Nb9WO25(10-1) slab in C2, monoclinic, top layer O, then Nb, O (out of NbO), half a layer of O, Nb (out of NbO), O, O and O by r²SCAN+U => E_vac − EF 3.70 eV
Sr2AuGeSi2 in Fmmm by r²SCAN => zz component of the Ge electric-field-gradient tensor in its principal axis system 4.91 ×10²¹ V/m², EFG asymmetry parameter η at the Ge site 0.92, magnitude of the Ge quadrupole coupling constant 23.3 MHz, highest ν_NQR(Ge) 3.60 MHz, zz component of the Si electric-field-gradient tensor in its principal axis system 1.78 ×10²¹ V/m²
Ba2CaCoFe2F14 in C2/c, monoclinic by r²SCAN+U => net spin moment 0.35 μB/atom
PdGeSeS2 in C2/m, Pd vacancy, in the growth that favours it most by r²SCAN+rVV10 with HSE06 band edges => formation energy (charge +1, Fermi level at VBM) 1.85 eV, formation energy (charge -1, Fermi level at VBM) 2.98 eV, formation energy (charge -2, Fermi level at VBM) 4.47 eV
Mg2RhIn3 in Pmma, orthorhombic by r²SCAN => stiffness coefficient c44 24.1 GPa, stiffness coefficient c55 16.9 GPa, stiffness coefficient c66 43.1 GPa
TiSn3O8 in Immm, orthorhombic by r²SCAN => calculated smallest direct band-gap energy Eg,dir 2.55 eV
ScFeC2 in Amm2, orthorhombic, in the ErFeC2 lattice by PBEsol (remark: doubtful) => net spin moment 0.18 μB/atom
Cd5S4Se in R3m by HSE06 => lowest zone-center optical phonon frequency (negative if imaginary) 28.38 cm^-1
Zr2Fe3Pd(11-26) slab in R-3m, rhombohedral by r²SCAN => E_vac − EF 3.75 eV
KCuSe in Cmcm by PBEsol => lowest zone-center optical phonon frequency (negative if imaginary) 23.60 cm^-1
Hf2Cu3 in I4/mmm, tetragonal by r²SCAN => nearest-neighbour Cu–Cu distance 2.58 Å, Hf–Cu nearest-neighbor distance 2.75 Å
MnPt5As in P4/mmm by r²SCAN => abs(m_spin) on Mn (SOC) 4.18 μ_B, abs(m_spin) on Pt (SOC) 0.10 μ_B, total ms (with SOC) 4.65 μB per formula unit
CuHg2AlSe4 in I-4, tetragonal, V_Cu by DD-RSH-CAM => acceptor ionization energy (0/-1) 0.02 eV, acceptor level (0/-1) below Ec 1.20 eV
Rb3CdPb4 in Pmmn, orthorhombic by r²SCAN => Cd–Pb nearest-neighbor distance 3.01 Å, Rb–Cd nearest-neighbor distance 3.62 Å
Cs3HgMn2Cl9 in R-3m, rhombohedral by r²SCAN+U+rVV10 => ΔHf -1.79 eV per atom
Co4Pt5 in I4/mmm, tetragonal by phonons alone in PBEsol, with the spins held in order, at 300 K => electronic mean free path ℓ (300 K, phonon scattering only) 23.9 nm, resistivity due to electron-phonon scattering at 300 K 6.77 μΩ·cm